LaPtAg (space group Pnma); r²SCAN; mean atoms-in-molecules (AIM) basin volume for La 21.3 Å³; mean atoms-in-molecules (AIM) basin volume for Pt 26.2 Å³; mean atoms-in-molecules (AIM) basin volume for Ag 20.6 Å³